Simulation summary

Pd4Au4Sn (I4/mmm, tetragonal), tin-119 Mössbauer spectra by r2SCAN meta-GGA => Sn Mössbauer shift δ (w.r.t. CaSnO3 or SnO2) 1.83 mm/s, Mössbauer quadrupole splitting of tin -0.75 mm/s, electric field gradient (EFG) V_zz at tin nuclei 9.02 ×10²¹ V/m², asymmetry parameter of the electric field gradient at Sn 0.00
VSnSb (Fddd), 119Sn Mössbauer spectrum by r2SCAN meta-GGA => Sn Mössbauer shift δ (w.r.t. CaSnO3 or SnO2) 2.15 mm/s, Mössbauer quadrupole splitting of tin 1.24 mm/s, electric field gradient (EFG) V_zz at tin nuclei -14.5 ×10²¹ V/m², asymmetry parameter of the electric field gradient at Sn 0.43
SrCa2SnS4 (P2/m), 119Sn Mössbauer spectrum by r2SCAN+rVV10 => Sn Mössbauer shift δ (w.r.t. CaSnO3 or SnO2) 4.10 mm/s, Mössbauer quadrupole splitting of tin 0.03 mm/s, electric field gradient (EFG) V_zz at tin nuclei -0.31 ×10²¹ V/m², asymmetry parameter of the electric field gradient at Sn 0.89
Mg8Ga3Sn2 (Cmmm, orthorhombic), tin-119 Mössbauer spectra by r2SCAN meta-GGA => Sn Mössbauer shift δ (w.r.t. CaSnO3 or SnO2) 1.87 mm/s, Mössbauer quadrupole splitting of tin -0.71 mm/s, electric field gradient (EFG) V_zz at tin nuclei 8.58 ×10²¹ V/m², asymmetry parameter of the electric field gradient at Sn 0.13
Ca6Sn2NH (Fm-3m, cubic), tin-119 Mössbauer spectra by r2SCAN meta-GGA => Sn Mössbauer shift δ (w.r.t. CaSnO3 or SnO2) 1.69 mm/s, Mössbauer quadrupole splitting of tin 0.00 mm/s
KSnS3 (P-1, triclinic), tin-119 Mössbauer spectra by r2SCAN+rVV10 => Sn Mössbauer shift δ (w.r.t. CaSnO3 or SnO2) 1.24 mm/s, Mössbauer quadrupole splitting of tin 0.39 mm/s, electric field gradient (EFG) V_zz at tin nuclei -4.56 ×10²¹ V/m², asymmetry parameter of the electric field gradient at Sn 0.41
ScPdPtSn (F-43m, cubic), tin-119 Mössbauer spectra by r2SCAN meta-GGA => Sn Mössbauer shift δ (w.r.t. CaSnO3 or SnO2) 1.41 mm/s, Mössbauer quadrupole splitting of tin 0.00 mm/s
CsAcSnS3 (P2_1/m, monoclinic), tin-119 Mössbauer spectra by r2SCAN+rVV10 => Sn Mössbauer shift δ (w.r.t. CaSnO3 or SnO2) 2.86 mm/s, Mössbauer quadrupole splitting of tin 1.20 mm/s, electric field gradient (EFG) V_zz at tin nuclei -14.4 ×10²¹ V/m², asymmetry parameter of the electric field gradient at Sn 0.04
IrInSn (F-43m, cubic), tin-119 Mössbauer spectra by r2SCAN meta-GGA => Sn Mössbauer shift δ (w.r.t. CaSnO3 or SnO2) 1.61 mm/s, Mössbauer quadrupole splitting of tin 0.00 mm/s
ZrPd5Sn (P4/mmm, tetragonal), tin-119 Mössbauer spectra by r2SCAN meta-GGA => Sn Mössbauer shift δ (w.r.t. CaSnO3 or SnO2) 1.66 mm/s, Mössbauer quadrupole splitting of tin 0.29 mm/s, electric field gradient (EFG) V_zz at tin nuclei -3.45 ×10²¹ V/m², asymmetry parameter of the electric field gradient at Sn 0.00
ScPd6Sn2 (C2/m, monoclinic), tin-119 Mössbauer spectra by r2SCAN meta-GGA => Sn Mössbauer shift δ (w.r.t. CaSnO3 or SnO2) 1.45 mm/s, Mössbauer quadrupole splitting of tin 0.36 mm/s, electric field gradient (EFG) V_zz at tin nuclei -4.31 ×10²¹ V/m², asymmetry parameter of the electric field gradient at Sn 0.16
SrIn6Sn2 (P-3m1, trigonal), tin-119 Mössbauer spectra by r2SCAN meta-GGA => Sn Mössbauer shift δ (w.r.t. CaSnO3 or SnO2) 2.43 mm/s, Mössbauer quadrupole splitting of tin 0.44 mm/s, electric field gradient (EFG) V_zz at tin nuclei -5.26 ×10²¹ V/m², asymmetry parameter of the electric field gradient at Sn 0.00